Calculated properties

Formula & Space group & Method & Result \\
\hline
MgNi7P2 & I4/mmm & DFT-r2SCAN & Ni-3d N(EF) per eV per Ni atom 0.43; P-3p N(EF) per eV per P atom 0.28 \\
LaNi₃PdB & P6/mmm & DFT-r2SCAN & electronic density of states at the Fermi level N(EF) 0.42 per eV per atom \\
Y₅SeS₅ & C2/m & DFT-r2SCAN & electronic density of states at the Fermi level N(EF) 0.30 per eV per atom \\
La₃Pd₂CuAl₃ & P-62m & DFT-r2SCAN & spectral width of the hyperbolic regime 0.00 eV; absorptive part ε2 of the interband dielectric function averaged from 800 to 2500 nm 37 \\